According to r2SCAN, SnS, doped with 10^20.37 cm⁻³ Na, grown at 670 °C with anion share 1 has a log₁₀ of the hole density in cm⁻³ of 20.49, an acceptor ionization energy of 0.00141 eV, a log10 of the number of compensating elementary charges per cm³ of 16.04 and a thermodynamic supersaturation of -0.151 eV.

At the r2SCAN level, 4H-SiC, doped with 10^20 cm⁻³ Al, grown at 2175 °C with anion share 0.7 shows a log₁₀ of the hole density in cm⁻³ of 19.40, a log10 of the number of compensating elementary charges per cm³ of 15.5 and a thermodynamic supersaturation of -0.616 eV.